Q: What does r2SCAN give for a V_Pd (q = 0) center (site 1 of 2) in IrPd3 (I4/mmm, No. 139) (32-atom cell)?
A: The mean outward displacement of first-shell atoms from the defect site is -0.051 angstrom and the maximum change in position of a host atom is 0.090 angstrom.

Q: What does r2SCAN give for a neutral Ti vacancy in Ti3IrRhIn3 (P-6) (24-atom cell)?
A: The mean outward displacement of first-shell atoms from the defect site is -0.030 angstrom and the maximum change in position of a host atom is 0.123 angstrom.

Task: estimate the r2SCAN result for a neutral Pt vacancy (5-fold site) in La2Pt3NiAl4 (P-4m2) (30-atom cell).
Answer: mean outward displacement of first-shell atoms from the defect site 0.075 angstrom and maximum change in position of a host atom 0.135 angstrom

Task: estimate the r2SCAN result for a Zr_Ti (q = 0) center in MgZr2Ti (P4/mmm, No. 123) (36-atom cell).
Answer: mean outward displacement of first-shell atoms from the defect site 0.054 angstrom and maximum change in position of a host atom 0.066 angstrom

Task: estimate the r2SCAN result for a V_Ca (q = 0) center in CaLaPd2As2 (P-3m1, No. 164) (24-atom cell).
Answer: mean outward displacement of first-shell atoms from the defect site -0.018 angstrom and maximum change in position of a host atom 0.065 angstrom

Q: What does r2SCAN give for a neutral As vacancy (next to 2 Bi and 4 Sb) in BiSbAs2 (Pm) (32-atom cell)?
A: The mean outward displacement of first-shell atoms from the defect site is -0.110 angstrom and the maximum change in position of a host atom is 0.998 angstrom.

Q: What does r2SCAN give for a neutral Na-on-K antisite (6-fold site) in K3NaP2O6F2 (P-3m1) (42-atom cell)?
A: The mean outward displacement of first-shell atoms from the defect site is -0.236 angstrom and the maximum change in position of a host atom is 0.283 angstrom.

Task: estimate the r2SCAN result for a Nb_Ta (q = 0) center in TaNb3V2C3 (P3m1, No. 156) (36-atom cell).
Answer: mean outward displacement of first-shell atoms from the defect site 0.010 angstrom and maximum change in position of a host atom 0.010 angstrom

Task: estimate the r2SCAN result for a V_As (q = 0) center (site 1 of 2) in Ga5As2Sb3 (Cm, No. 8) (30-atom cell) (remark: doubtful: a label or description may not fit the structure that was computed).
Answer: mean outward displacement of first-shell atoms from the defect site -0.639 angstrom and maximum change in position of a host atom 2.499 angstrom

Task: estimate the r2SCAN result for a V_O (q = 0) center in CsTe2O6 (Fd-3m, No. 227) (36-atom cell).
Answer: mean outward displacement of first-shell atoms from the defect site -0.047 angstrom and maximum change in position of a host atom 0.130 angstrom

Q: What does r2SCAN give for a V_Ba (q = 0) center (site 1 of 2) in Ba3AlSn2O9 (P-3m1, No. 164) (30-atom cell)?
A: The mean outward displacement of first-shell atoms from the defect site is 0.030 angstrom and the maximum change in position of a host atom is 0.089 angstrom.

Q: What does r2SCAN give for a V_Ba (q = 0) center in Ba4P2S (I4_1/amd, No. 141) (28-atom cell)?
A: The mean outward displacement of first-shell atoms from the defect site is 0.619 angstrom and the maximum change in position of a host atom is 2.074 angstrom.

Q: What does r2SCAN give for a V_As (q = 0) center in CsRb2Ag3As2 (R-3m, No. 166) (32-atom cell)?
A: The mean outward displacement of first-shell atoms from the defect site is 0.002 angstrom and the maximum change in position of a host atom is 0.297 angstrom.

Task: estimate the r2SCAN result for a V_Al (q = 0) center (site 8 of 9) in Pt5NiAl9 (P3m1, No. 156) (45-atom cell).
Answer: mean outward displacement of first-shell atoms from the defect site -0.040 angstrom and maximum change in position of a host atom 0.154 angstrom